We ran DFT-HSE06 on the (110) surface of Ag2ScGaSe4 (I-4) (ending in Se over AgSc, from the bulk band edges) and found that its VBM depth below vacuum is 7.27 eV.
When CuTiO2(TeO3) (P21/c) is calculated with r2SCAN+rVV10, the theoretical density is 5.27 g/cm3, the decomposition energy (negative if stable) is 69 meV per atom and the cohesive energy (E$_{coh}$) is 5.05 eV/atom.
We ran DFT-PBEsol on Nb3Co2Cu (P-3m1) and found that its lowest zone-center optical phonon frequency (negative if imaginary) is 113.6 cm-1.
When tetragonal Ni$_2$In$_2$Co (I4mm, tetragonal) is calculated with PET-OMat-S (machine-learned potential), the bulk modulus B$_0$ is 123 GPa.
When tetragonal Ir$_4$Ni (I4/m, tetragonal) is calculated with DFT-r2SCAN, the CIE L* is 90, the a* (CIELAB colour) is 0.00, the b* is 1 and the C*$_{ab}$ is 1.
We ran r2SCAN+U on monoclinic CuVO$_7$Se$_2$ (P2$_1$/c, monoclinic) and found that its bulk modulus B$_0$ is 30 GPa.
When trigonal dialuminum triselenide (P3m1, trigonal) is calculated with r2SCAN+rVV10, the hull distance is 22 meV per atom, the cohesive energy (E$_{coh}$) is 4.09 eV/atom and the theoretical density is 4.21 g/cm3. Experiment gives Al2Se3 (phase not stated) a cohesive energy of 3.93 eV per atom (heats of formation). Experiment gives Al2Se3 (α) a density of 3.91 g/cm³.
When trigonal BiVBaO$_6$ (P312, trigonal) is calculated with r2SCAN0+SOC, the calculated minimum direct band gap is 3.380 eV.
When orthorhombic Al$_4$Au$_3$Ca$_2$Si$_2$ (Cmmm, orthorhombic) is calculated with DFT-PBEsol, the bulk modulus B$_0$ is 92 GPa.
We ran DFT-r2SCAN on cubic Be$_3$ZnTe$_4$ (P$\bar{4}$3m, cubic) (at 300 K) and found that its median free path of the heat carriers is 140 nm, its median phonon group velocity (heat-carrying modes) is 2.2 km/s and its κ-weighted median phonon relaxation time is 52 ps.
When orthorhombic Zn$_2$PdZr (Cmcm, orthorhombic) is calculated with DFT-r2SCAN, the Bader volume averaged over Zr sites is 15.4 Å3, the Bader volume averaged over Pd sites is 20.3 Å3 and the Bader volume averaged over Zn sites is 15.0 Å3.
We ran DFT-r2SCAN on ThPaNi2As2 (P-3m1) and found that its intraband plasma frequency is 2.52 eV, its rms electron group velocity at E$_F$ is 2.49 ×10⁵ m/s, its product of resistivity and mean free path is 20.2 ×10⁻¹⁶ Ω m², its lowest Drude plasma frequency is 1.87 eV, its max. plasma freq. is 3.48 eV and its ρ × λ (best axis) is 10.8 ×10⁻¹⁶ Ω m².
We ran SevenNet-l3i5+D3(BJ) (machine-learned potential) on trigonal PdLi$_2$Br$_6$ (P$\bar{3}$1m, trigonal) and found that its lowest zone-center optical phonon frequency (negative if imaginary) is 51.29 cm-1.
When orthorhombic Zn$_6$Mg$_3$Sr$_2$ (Cmmm, orthorhombic) is calculated with DFT-r2SCAN, the formation enthalpy is -0.13 eV/atom.
We ran DFT-r2SCAN on rhombohedral Ti$_3$Pb$_4$TeO$_{13}$ (R3m, rhombohedral) and found that its 5s orbital population per Te atom (occupied states) is 0.7, its tellurium 5s band centre (filled states only, valence band top at zero) is -10.16 eV, its 5p orbital population per Te atom (occupied states) is 1.2, its tellurium 5p band centre (filled states only, valence band top at zero) is -6.19 eV, its 2p orbital population per O atom (occupied states) is 4.9 and its oxygen 2p band centre (filled states only, valence band top at zero) is -2.58 eV.
When anti-Ruddlesden–Popper Bi$_2$Ca$_4$O (+4.5% shear strain between [001] and [110]) is calculated with DFT-PBEsol, the lowest zone-center optical phonon frequency (negative if imaginary) is 59.47 cm-1.
We ran DFT-r2SCAN on orthorhombic Cd$_2$SrO$_3$ (Immm, orthorhombic) and found that its V/N is 14.3 A^3/atom.
When hexagonal SnHfScC (P6$_3$mc, hexagonal) is calculated with DFT-r2SCAN, the 3d orbital population per Sc atom (occupied states) is 1.8, the occupied Sc 3d band center relative to the Fermi level is -2.32 eV, the 5d orbital population per Hf atom (occupied states) is 2.9, the 5s orbital population per Sn atom (occupied states) is 1.5, the occupied Sn 5s band center relative to the Fermi level is -7.42 eV and the 5p orbital population per Sn atom (occupied states) is 2.8.
When orthorhombic NaSi$_2$O$_4$(OH)·H$_2$O (Fdd2, orthorhombic) is calculated with DFT-r2SCAN (remark: without LO-TO splitting), the highest phonon wavenumber at q = 0 (without LO–TO splitting) is 3663 cm-1.
We ran r2SCAN+rVV10 on Fm-3m YSe(100) on Pmmn TaNi3(001) and found that its work of separation per unit area is 2.54 J/m2, its shortest interatomic distance across the interface is 2.44 angstrom and its work function of YSe minus that of TaNi$_3$ is -2.28 eV.
When RbPSe6 (Pca21) is calculated with r2SCAN+rVV10, the Bader partial charge averaged over Rb sites is 0.83 e, the Bader partial charge averaged over P sites is 0.48 e and the Bader partial charge averaged over Se sites is -0.22 e.
When Cd-site In ($\mathrm{In_{Cd}}$) in tetragonal Cd$_3$MgTe$_4$ (I$\bar{4}$2m, tetragonal) (site 2b at 0 0 0.5, in the growth that favours it most) is calculated with r2SCAN+rVV10 with HSE06 band edges (remark: further charges may be stable), the defect formation enthalpy with the Fermi energy at midgap is 0.09 eV.
When NiNb3S6 (P6322) is calculated with DFT-r2SCAN, the interband contribution to ε$_2$ at 3 eV is 12 and the interband contribution to ε$_2$ at 5 eV is 11.
We ran DFT-r2SCAN on orthorhombic Ni$_3$Rb$_2$Se$_4$ (Fddd, orthorhombic) and found that its E$_g$ (r2SCAN, no SOC) is 0.74 eV.
We ran DFT-r2SCAN on Sr2LaOsO6 (P21/c) and found that its 2p orbital population per O atom (occupied states) is 5.0 and its oxygen 2p band centre (filled states only, valence band top at zero) is -3.24 eV.
We ran DFT-r2SCAN on orthorhombic ZrZnMgO$_4$ (Imma, orthorhombic) and found that its elastic stiffness constant C$_{44}$ is 97.1 GPa, its elastic stiffness constant C$_{55}$ is 83.2 GPa and its elastic stiffness constant C$_{66}$ is 55.3 GPa.
When LaRhGa2 (Cmmm) is calculated with DFT-r2SCAN, the elastic stiffness constant C$_{44}$ is 40.0 GPa, the elastic stiffness constant C$_{55}$ is 16.9 GPa and the elastic stiffness constant C$_{66}$ is 45.1 GPa.
We ran DFT-r2SCAN on monoclinic sodium metaniobate (Cc, monoclinic) and found that its decomposition energy (negative if stable) is 56 meV per atom.
We ran DFT-r2SCAN on monoclinic Na$_2$LaCO$_7$P (P2$_1$/m, monoclinic) and found that its electron effective mass is 3.60 m₀.
When HPC-bismuth sesquioxide is calculated with DFT-r2SCAN, the maximum electronic contribution to the Pockels coefficient is 2.50 pm/V.
When F-43m BAs(111)B on P63/mmc InGaO3(0001) is calculated with r2SCAN+rVV10 with HSE06 band edges, the valence band offset of BAs with respect to InGaO$_3$ is 3.83 eV and the conduction band offset of BAs with respect to InGaO$_3$ is 2.28 eV.
When O-site Cl ($\mathrm{Cl_{O}}$) in monoclinic LuYO$_4$ (Cm, monoclinic) (site 2a at 0.59 0 0.78) is calculated with r2SCAN with HSE06 band edges, the donor level (+/0) above E$_v$ is 2.24 eV, the donor level (+/0) below E$_c$ is 3.61 eV, the acceptor level (0/−) above E$_v$ is 2.65 eV and the acceptor level (0/−) below E$_c$ is 3.20 eV.